Computed values

At the Stillinger-Weber (force field) level, Cd3HgSe4 (Pm) shows a unit cell volume of 222.4 Å³ and a number of atoms in the cell of 8. At the DFT (PBE) level, rhombohedral Ce₂CoRh₃ (R3̄m) shows a unit cell volume (hexagonal axes, Z = 3) of 310.9 Å³ and a volume per atom of 17.27 Å³.